DFT results

Calculations on CePrH6 [P4/mmm, tetragonal] with DFT-PBE yield a unit cell volume (8 atoms) of 79.17 Å³.

Calculations on CaLaGeSn [Amm2, orthorhombic] with DFT (r2SCAN) yield a conventional cell volume of 229.2 Å³ and a number of formula units Z of 2.